Simulation summary

We ran PBEsol on B2 Co1 O6 Pb1 (space group R-3) (remark: doubtful: the run may have ended in a false, metastable or unconverged electronic or spin state) and found that its unit-cell volume (hexagonal axes, 30 atoms) is 306.2 Å³ and its volume per atom is 10.21 Å³. We ran HSE06 on B1 barium monoxide and found that its unit-cell volume is 169.2 Å³ and its number of formula units Z is 4. When ordered AlSb0.5P0.5 (space group R3m) is calculated with PBEsol, the unit-cell volume (hexagonal axes, 12 atoms) is 295.6 Å³. When Ge1 K2 Se3 (space group P-1) is calculated with r2SCAN+rVV10, the unit-cell volume is 368.8 Å³ and the number of atoms in the cell is 12. When F7 Rb1 Tl2 (space group Cmmm) is calculated with PET-MAD-S 1.6 (machine-learned potential), the unit-cell volume is 337.4 Å³ and the number of formula units Z is 2. When I2 La2 Pb1 (space group R-3m) is calculated with rev-vdW-DF2, the unit-cell volume (hexagonal axes, Z = 3) is 601.2 Å³. We ran r2SCAN+rVV10 on Ir1 Ni5 Ta1 W1 (space group Amm2) and found that its unit-cell volume is 196.0 Å³ and its number of atoms in the cell is 16. We ran r2SCAN on Ag1 Cu2 La8 (space group C2/m) and found that its unit-cell volume (Z = 2) is 675.2 Å³. We ran r2SCAN on Ag2 Cd1 In1 La1 (space group P4/mmm) and found that its unit-cell volume is 246.0 Å³ and its number of atoms in the cell is 10. When Hf2 N4 Nb1 Ti1 (space group P2/m) is calculated with r2SCAN+SOC, the unit-cell volume is 87.23 Å³ and the number of formula units Z is 1. When Mg1 Pd3 Y2 (space group P4/mmm) is calculated with r2SCAN+D3(BJ), the unit-cell volume is 115.5 Å³, the number of atoms in the cell is 6 and the volume per atom is 19.24 Å³. When Ag2 Ba2 Hf1 Se5 (space group C2/m) is calculated with r2SCAN+rVV10, the unit-cell volume is 526.6 Å³ and the number of atoms in the cell is 20. We ran r2SCAN on ErYO2(OH)2 (space group Pm) and found that its unit-cell volume is 86.48 Å³ and its number of formula units Z is 1. We ran HSE06 on Pb2CdSe3 (space group P-3m1) and found that its unit-cell volume (Z = 1) is 162.7 Å³. When K1 Rb1 Se1 Zn1 (space group F-43m) is calculated with MS-B86bl, the unit-cell volume (16 atoms) is 566.7 Å³. When C2 Si1 W1 (space group P63mc) is calculated with BEEF-vdW, the unit-cell volume is 94.20 Å³ and the number of formula units Z is 2.